Calculated properties

Task: estimate the DFT-r2SCAN result for Mo2CoNi6 in C2/m.
Answer: energy above the convex hull 97 meV/atom, cohesive energy of the solid 4.83 eV per atom, electronic DOS g(EF) 0.99 per eV per atom, bare electronic specific heat coefficient γ 20.97 mJ/(mol K²) and theoretical density 9.65 g cm⁻³

Q: What does DFT-r2SCAN give for RbNiPu2S4 in Cmcm?
A: The energy above the convex hull is 0.0 meV/atom, the cohesive energy of the solid is 4.69 eV per atom, the electronic DOS g(EF) is 0.34 per eV per atom, the bare electronic specific heat coefficient γ is 6.32 mJ/(mol K²), the theoretical density is 6.55 g cm⁻³ and the ΔHf (incl. SOC) is -1.708 eV per atom.

Q: What does DFT-r2SCAN give for LaNi3Ga in Imma?
A: The energy above the convex hull is 64 meV/atom, the cohesive energy of the solid is 4.53 eV per atom, the electronic DOS g(EF) is 0.53 per eV per atom, the bare electronic specific heat coefficient γ is 6.30 mJ/(mol K²) and the theoretical density is 7.60 g cm⁻³.

Task: estimate the DFT-r2SCAN result for Ba4Pd2Au in I-42d, #122.
Answer: energy above the convex hull 13 meV/atom, cohesive energy of the solid 3.40 eV per atom, electronic DOS g(EF) 0.61 per eV per atom, bare electronic specific heat coefficient γ 10.01 mJ/(mol K²), theoretical density 6.57 g cm⁻³ and ΔHf (incl. SOC) -0.571 eV per atom